{"formula": "hcp Ir", "xc": "GFN1-xTB (tight binding)", "unit cell volume (2 atoms) [Å³]": 30.79}
{"formula": "cubic Li3SeF", "sg": "Pm-3m", "xc": "PBEsol+D3", "cell volume (Z = 1) [Å³]": 59.95, "volume per atom [Å³]": 11.99}
{"formula": "monoclinic Zn2HgBeMg2Te6", "sg": "C2", "xc": "DFT (r2SCAN)", "unit cell volume [Å³]": 723.7, "number of atoms in the cell": 24}
{"formula": "trigonal Mo2Nb3Ta", "sg": "P-3m1", "xc": "DFT-PBEsol", "unit-cell volume [Å³]": 99.89, "number of formula units Z": 1}
{"formula": "rhombohedral ZnGeO3", "sg": "R3m", "xc": "r2SCAN+D3(BJ)", "volume of the unit cell (hexagonal axes, Z = 3) [Å³]": 170.8}
{"formula": "hexagonal MoYC2", "sg": "P63/mmc", "xc": "HSE12+SOC", "unit cell volume (Z = 2) [Å³]": 97.85}
{"formula": "rhombohedral Pt2Se3", "sg": "R-3m", "xc": "r2SCAN+rVV10", "volume of the conventional unit cell (hexagonal axes, 30 atoms) [Å³]": 607.5}
{"formula": "hexagonal Ga3VTi5", "sg": "P63/mcm", "xc": "DFT (r2SCAN)", "cell volume [Å³]": 284.4, "number of atoms in the cell": 18}
{"formula": "tetragonal CuPd6Zr", "sg": "P4/mmm", "xc": "DFT (r2SCAN)", "unit cell volume [Å³]": 121.1, "number of atoms in the cell": 8}
{"formula": "tetragonal SrSeO4", "sg": "I41/a", "xc": "MACE-MPA-0 (machine-learned potential)", "unit-cell volume (Z = 4) [Å³]": 353.2}
{"formula": "orthorhombic SnPOF7", "sg": "Pbca", "xc": "r2SCAN+rVV10", "conventional cell volume [Å³]": 1152, "number of atoms in the cell": 80}
{"formula": "orthorhombic ZnH4P2O4", "sg": "Pmma", "xc": "r2SCAN+rVV10", "unit cell volume (Z = 2) [Å³]": 247.1}